Simulation summary

With r2SCAN, we obtain for YFe4In (space group F-43m) a free-carrier plasma frequency of 2.02 eV, a Fermi-surface rms average of vF of 2.64 ×10⁵ m/s, a ρ·λ of 39.6 ×10⁻¹⁶ Ω m² and a degree of transport spin polarisation of 74 %.
Calculations on beta-PbO2 (space group P42/mnm) with r2SCAN+SOC (remark: The undoped crystal's own electrons and holes change the coefficient by 10 μV/K or more up to 10²⁰ per cm³ at 300 K, up to 10²¹ at 600 K and up to 10²¹ at 900 K, and the second set's often at heavier doping and lower temperature too. Those values, of which some even have their sign reversed, hang on the overlap, and on giving electrons and holes the same relaxation time. r2SCAN can close a real gap) yield an intrinsic carrier concentration ni at room temperature of 5.8e+19 cm⁻³, an intrinsic carrier concentration ni at T = 600 K of 1.1e+20 cm⁻³ and an intrinsic carrier concentration ni at T = 900 K of 1.7e+20 cm⁻³.
With r2SCAN, we obtain for Mg4InGa2 (space group R-3m) an electric field gradient Vzz at In of 1.54 ×10²¹ V/m², a quadrupole asymmetry parameter for indium of 0.00, a magnitude of e²qQ/h at the In site of 28.8 MHz, a highest ν_NQR(In) of 4.79 MHz, an electric field gradient Vzz at Ga of 1.10 ×10²¹ V/m² and a quadrupole asymmetry parameter for gallium of 0.00.
With r2SCAN+rVV10, we obtain for C10H10Br2CdN2 (space group Pnnm) a splitting of the top two valence bands of 0.00 eV.
Calculations on MnNi2Rh (space group I-4m2) with r2SCAN yield a formation energy from the elements of -0.15 eV atom⁻¹.
Calculations on C6H15N3O7 (space group P21) with r2SCAN yield a r2SCAN-calculated gap in the absence of spin-orbit effects of 4.26 eV.
With r2SCAN, we obtain for TaPdPt4 (space group C2/m) a DOS at the Fermi level of 0.56 per eV per atom.
With r2SCAN+rVV10, we obtain for C8H18Cu2I2N2 (space group P21/c) an average volume of nitrogen atoms by Bader partitioning of 8.4 Å3, an average volume of hydrogen atoms by Bader partitioning of 6.7 Å3, an average volume of copper atoms by Bader partitioning of 16.5 Å3, an average volume of carbon atoms by Bader partitioning of 8.0 Å3 and an average volume of iodine atoms by Bader partitioning of 50.3 Å3.
Calculations on the SiGe(110)/Sr3Sn2O7(100) heterojunction with r2SCAN+rVV10 with HSE06 band edges yield a ΔEv (film relative to the substrate) of 3.13 eV and a ΔEc (film relative to the substrate) of 0.01 eV.
Calculations on C5H4N2O5Sr (space group P21/c) with r2SCAN+rVV10 yield a m*_DOS (electrons) of 6.2 m₀, a 300 K effective density of conduction-band states NC of 3.9e+20 cm⁻³, an energy offset of the second conduction band from the first of 0.00 eV, a hole effective mass of 9.3 m₀, a mh* (DOS) of 6.4 m₀ and a valence-band effective DOS at room temperature of 4.1e+20 cm⁻³.
Calculations on Ca2Pd5Zn2Ga (space group P4/mbm) with r2SCAN yield a Fermi-level DOS projected onto Ca 3d orbitals (per eV per Ca atom) of 0.22, a Fermi-level DOS projected onto Pd 4d orbitals (per eV per Pd atom) of 0.16, a Fermi-level DOS projected onto Zn 3d orbitals (per eV per Zn atom) of 0.006, a Fermi-level DOS projected onto Ga 4s orbitals (per eV per Ga atom) of 0.085 and a Fermi-level DOS projected onto Ga 4p orbitals (per eV per Ga atom) of 0.63.
With r2SCAN+rVV10 shifted to the HSE06 gap, we obtain for NaLiGe2Cl6 (space group R3) a direct absorption onset at α = 1 μm⁻¹ of 4.65 eV, a calculated excess of the optical onset over the energy gap of 0.06 eV, a direct absorption onset at α = 10 μm⁻¹ of 4.88 eV, an α_dir(589 nm) of 0.00 per μm and an ideal solar cell efficiency η (thickness L = 0.5 μm, direct absorption) of 0.0 %.
Calculations on SnIrS4 (space group P2/m) with r2SCAN+rVV10 yield a DOS at the Fermi level (SOC included) of 0.61 per eV per atom.
Calculations on KV2IO8 (space group C2/m) with r2SCAN yield an average volume of potassium atoms by Bader partitioning of 20.9 Å3, an average volume of vanadium atoms by Bader partitioning of 7.9 Å3, an average volume of iodine atoms by Bader partitioning of 12.3 Å3 and an average volume of oxygen atoms by Bader partitioning of 17.8 Å3.
With PET-OMat-S (machine-learned potential), we obtain for IrPtPd4Ge8 (space group P-1) a formation energy from the elements of -0.34 eV atom⁻¹.
Calculations on IrPdB (space group P21/m) with r2SCAN yield an electric field gradient Vzz at Pd of 3.11 ×10²¹ V/m², a magnitude of e²qQ/h at the Pd site of 49.6 MHz, a highest ν_NQR(Pd) of 13.7 MHz, an electric field gradient Vzz at B of 0.56 ×10²¹ V/m² and a quadrupole asymmetry parameter for boron of 0.77.